First-principles data

Task: estimate the DFT (r2SCAN) result for ZrTaIr2 (Pmma).
Answer: ω_p 4.34 eV, root-mean-square Fermi velocity 4.52 ×10⁵ m/s, bulk resistivity × electron mean free path 12.6 ×10⁻¹⁶ Ω m², ħω_p,min 3.70 eV, maximum plasma frequency 5.34 eV and product of bulk resistivity and mean free path (ρ_0λ) along the optimal axis 8.06 ×10⁻¹⁶ Ω m²

Task: estimate the DFT (r2SCAN) result for Fe5Ga2B2 (Cmce).
Answer: principal component of the electric field gradient at the gallium site 6.09 ×10²¹ V/m², η_Q(Ga) 0.49, modulus of the gallium nuclear quadrupole coupling e²Qq/h 25.2 MHz, highest-frequency Ga NQR line 13.1 MHz and principal component of the electric field gradient at the boron site -0.03 ×10²¹ V/m²

Task: estimate the a learned potential result for amorphous As32S68.
Answer: mass density 2.777 g/cm3, number density of atoms 36.535 atoms/nm³ and mean coordination number ⟨r⟩ 2.318

Q: What does DFT (r2SCAN) give for Sr2AuGa3Sn4 (P-4m2)?
A: The ε″ (interband, 3 eV) is 19 and the ε″ (interband, 5 eV) is 4.9.

Q: What does DFT (r2SCAN) give for rhombohedral Cu2MgCr4S8 (R-3m, no. 166)?
A: The modulus of the magnesium nuclear quadrupole coupling e²Qq/h is 7.16 MHz and the highest-frequency Mg NQR line is 2.15 MHz.

Q: What does r2SCAN+rVV10 give for TiN(001) on Sb2O3(100)?
A: The interfacial spacing d is 2.84 Å.

Q: What does PET-MAD-S 1.6 (machine-learned potential) give for tetragonal perovskite SrHfO3 ([110] axis strained uniaxially by -0.75%)?
A: The energy relative to the unstrained structure is 0.680 meV atom⁻¹ and the uniaxial tensile stress (negative in compression) is -2.118 GPa.

Q: What does hybrid DFT (HSE06) give for orthorhombic SrPtO3 (Cmcm, no. 63)?
A: The computed energy band gap is 2.9 eV.

Q: What does MACE-MPA-0 (machine-learned potential) give for rhombohedral ordered AlAs0.6P0.4 (R3m, no. 160) (remark: without LO-TO splitting)?
A: The ω_max(Γ) is 421 cm^-1.

Task: estimate the DFT-PBEsol result for neutral Ca on the Bi site (site 2 of 2) in tetragonal Ca8AuBi5 (I-4, no. 82) (relative to the pure elements, supercell of 28 atoms).
Answer: formation energy 2.9 eV

Q: What does DFT (r2SCAN) give for AuCu3-type PuPd3 (Pm-3m)?
A: The ε″ (interband, 3 eV) is 25 and the ε″ (interband, 5 eV) is 13.

Task: estimate the HSE06+D3(BJ) result for rhombohedral Se4O9 (R-3, no. 148) (-2% biaxial strain parallel to (0001)).
Answer: atomic volume 12 Å3/atom